Calculations on ScInN$_2$ (scandium indium nitride) (P2/m) with HSE06 hybrid DFT yield a calculated band gap of 2.68 eV.

Calculations on Ca$_2$Ir$_4$ZnSi$_3$ (calcium iridium zinc silicide) (P$\bar{4}$m2) with r2SCAN meta-GGA yield a volume of 16.9 Å³ per atom.

Calculations on a rhombohedral CaCN$_2$(11$\bar{2}$0)/zircon-type GdVO$_4$(100) junction with r2SCAN+rVV10 with HSE06 band edges (remark: 4f levels left out) yield a valence offset (film less substrate) of 2.54 eV and a conduction offset (film less substrate) of 2.93 eV.

Calculations on intermetallic TiTa$_7$ (P4/mmm) (at the lattice parameters of TiMo$_7$) with vdW-DF3-opt1 yield a calculated band gap of 0.00 eV.

With r2SCAN+rVV10, we obtain for tin(IV) sulfide (R$\bar{3}$m) (T = 300 K) a lattice thermal conductivity within one 100 nm grain (a) of 9.2 W/(m K), a lattice thermal conductivity within one 100 nm grain (b) of 9.2 W/(m K) and a lattice thermal conductivity within one 100 nm grain (c) of 0.92 W/(m K).

Calculations on NbNi2Zn (Fm-3m) with r2SCAN meta-GGA yield an interband ε2 (3 eV) of 21 and an interband ε2 (5 eV) of 7.1.

With HSE06 hybrid DFT, we obtain for a Bi$_\text{Si}$ center in a-O$_{66.67}$Si$_{33.33}$ (site average) (remark: this method failed its lab check; a learned potential made the glass; HSE06 spreads holes too much in silica; often metastable) a transition level above valence band (-1/-2) of 7.65 eV and a transition level below conduction band (-1/-2) of -0.15 eV.

Calculations on CsTl$_2$AcBr$_6$ (cesium thallium actinium bromide) (R3) with r2SCAN+rVV10 yield a formation energy of -1.67 eV per atom.